Simulation summary

compound	space group	case	theory	remark	result
Ti5Ge3/silicon(111) stack	-	-	r2SCAN meta-GGA	-	interface energy 0.681 J/m²
monoclinic Ga2InNaI4	P2/m	-	r2SCAN+rVV10	-	electron mass (at 3° from [101]) 0.23 m_e; electron mass (along b) 0.24 m_e; electron mass (at 3° from [10−1]) 0.57 m_e
orthorhombic ScMnTlS3	Cmcm	-	r2SCAN meta-GGA	-	electron density of states mass 5.6 m_e; effective density of conduction states at 300 K 3.3e+20 per cm³; distance to the next conduction band of its spin 0.00 eV; hole mass 1.2 m_e; hole density of states mass 1.3 m_e; effective density of valence states at 300 K 3.8e+19 per cm³
CaPbZr2O6	Pmc21	-	r2SCAN meta-GGA	with spin-orbit coupling	energy above competing phases 34 meV/atom
trigonal GST(0001) covered by fcc cobalt(111)	-	-	r2SCAN+rVV10	-	shortest distance across 2.63 Å; interface dipole 0.97 eV
LiAg5Au4	Cmmm	-	r2SCAN meta-GGA	-	calculated band gap 0.0 eV
monoclinic WZr2Te6	C2/m	-	rev-vdW-DF2	-	mean distance from the W site to its 6 nearest neighbours 2.797 Å
monoclinic Cd3PbTe4	Cm	-	DFT-LDA	-	volume 34 Å³ per atom
U2Re3Si5	P4/mnc	-	r2SCAN meta-GGA	-	sizes of spin moments (with spin-orbit coupling, U) 1.81 μB
orthorhombic Ga4BaTe7	Pmn21	-	r2SCAN+rVV10	-	distance to the next valence band 0.00 eV
cubic Ag8Ca19N7 (311) surface	Fm-3m	terminated by Ca2Ag (out of Ca7Ag), with N, Ag, 5 Ca (out of Ca7Ag) and 2 N beneath	r2SCAN meta-GGA	-	work function 3.0 eV
tetragonal Sn2AuPd9	P4/mmm	-	r2SCAN meta-GGA	-	mean Bader charge (Pd) -0.18 e; mean Bader charge (Au) -0.19 e; mean Bader charge (Sn) 0.89 e
monoclinic NpCdTl2Cl8	P2/m	-	r2SCAN+rVV10	-	effective density of valence states at 300 K 4.6e+19 per cm³; distance to the next valence band of its spin 0.16 eV; distance to the valence top of the other spin 0.18 eV
C10H10Au2Cl2N2O2	P-1	-	HSE06+D3	-	calculated band gap 3.2 eV
emplectite BiCuS2(001) covered by rhombohedral cesium oxide (10-14)	-	-	r2SCAN+rVV10	-	work of separation 0.80 J/m²; shortest distance across 1.81 Å; interface dipole -2.80 eV
orthorhombic BiBaS2F	Aem2	-	r2SCAN+rVV10	-	net moment 0.0 μB per atom